## CdInPS [#160]
a fit to the RPA's screening (on r2SCAN's bands) results
range-separation parameter: 1.20 Å⁻¹

## As$_4$Ga$_2$MgSi [#121]
a fit to the RPA's screening (on r2SCAN's bands) results
range-separation parameter: 1.18 Å⁻¹

## PPdS [#60]
a fit to the RPA's screening (on r2SCAN's bands) results
range-separation parameter: 1.33 Å⁻¹